## intermetallic YAuSn [P63mc]
GGA-PBE results
unit cell volume: 143.3 Å³
number of atoms in the cell: 6

## Cu2HgGeS2Te2 [Fmm2]
r2SCAN+SOC results
unit cell volume (Z = 4): 771.3 Å³
volume per atom: 24.10 Å³

## KAc2O2N [P-3m1]
PBE0 results
unit cell volume: 122.5 Å³
number of atoms in the cell: 6

## strontium scandium hafnium oxide (SrSc2HfO6) [R3]
GGA-PBEsol results
unit cell volume (hexagonal axes): 380.7 Å³
number of atoms in the cell: 30

## Ba2PbSbO6 [Fm-3m]
r²SCAN results
unit cell volume: 620.4 Å³
number of formula units Z: 4

## intermetallic Pt5InAl4 [P4/mmm]
r2SCAN-L results
unit cell volume: 153.4 Å³
number of formula units Z: 1
volume per atom: 15.34 Å³

## L21 TiRu2Al
MACE-MPA-0 (machine-learned potential) results
unit cell volume: 228.0 Å³
number of formula units Z: 4

## intermetallic RhPb2 [I4/mcm]
MACE-MPA-0 (machine-learned potential) results
unit cell volume (Z = 4): 274.3 Å³

## intermetallic Ca3Zn [Pnma]
r²SCAN results
unit cell volume: 550.5 Å³
number of atoms in the cell: 16

## Ni3Si [I4/mmm]
r²SCAN results
unit cell volume: 83.52 Å³
number of formula units Z: 2

## erbium tungsten molybdenum oxide (Er8WMo7O24) [P1]
r2SCAN+U results
unit cell volume: 971.2 Å³
number of formula units Z: 2

## Cu2CdSiS4 [Pmn21]
r²SCAN results
unit cell volume (Z = 2): 305.4 Å³
volume per atom: 19.09 Å³

## LaLuSc2O6 [I-42m]
GGA-PBEsol results
unit cell volume: 247.9 Å³
number of atoms in the cell: 20
volume per atom: 12.40 Å³

## C12H12Cl4N2Pd [P-1]
r2SCAN+rVV10 results
unit cell volume (Z = 1): 349.1 Å³

## hafnium tin sulfide (Hf3SnS8) [P2]
HSE06 results
unit cell volume: 262.0 Å³
number of formula units Z: 1
volume per atom: 21.83 Å³

## YSbF8 [P21/m]
r²SCAN results
unit cell volume (20 atoms): 270.4 Å³

## cubic SiP2O7 [Pa-3]
HSE06 results
unit cell volume: 451.2 Å³
number of formula units Z: 4
volume per atom: 11.28 Å³

## intermetallic Sc2Mg3Al3 [Pm]
r²SCAN results
unit cell volume (8 atoms): 156.0 Å³

## KSbF6 [R-3]
SevenNet-0 (machine-learned potential) results
unit cell volume (hexagonal axes, Z = 3): 394.3 Å³
volume per atom: 16.43 Å³

## NiAs-type TiAs [P63/mmc]
MS2 results
unit cell volume: 69.32 Å³
number of atoms in the cell: 4

## L10 FeNi
rSCAN results
unit cell volume: 22.23 Å³
number of atoms in the cell: 2
volume per atom: 11.12 Å³

## wurtzite AlAs [P63mc]
r2SCANh results
unit cell volume (4 atoms): 91.16 Å³

## PtV2Te3 [Cm]
r2SCAN+rVV10 results
unit cell volume (156 atoms): 3526 Å³

## Co2AlO4 [Fd-3m]
MACE-MPA-0 (machine-learned potential) results
unit cell volume (Z = 8): 567.6 Å³
volume per atom: 10.14 Å³